Simulation summary

Sr2MgPt4Ge3 (P-4m2) | r2SCAN meta-GGA (remark: metallic, and in good metals electrons carry most of the heat) | B/G ratio 4.60 | longitudinal wave speed cL 3.65 km/s | shear-wave speed cs 1.50 km/s | mean acoustic wave velocity 1.69 km/s | θD 186 K | lower limit of lattice thermal conductivity 0.50 W m⁻¹ K⁻¹
Ca2CdP2 (Cmc2_1), CB electrons | r2SCAN + spin-orbit coupling | maximum power factor divided by relaxation time at 300 K 11 ×10¹⁰ W/(m K² s) | maximum power factor divided by relaxation time at 600 K 29 ×10¹⁰ W/(m K² s) | maximum power factor divided by relaxation time at 900 K 46 ×10¹⁰ W/(m K² s)
rhombohedral Al6Ge5(10-11) on top of orthorhombic Si2N2O(100) | r2SCAN+rVV10 | shortest interfacial contact distance 1.72 Å
Zr2SnSb3 (P-4m2) | r2SCAN meta-GGA | colour parameter L* 78 | a* coordinate in CIELAB color space -2 | CIELAB b* (+ yellow, − blue) 1 | chroma (C*ab) 2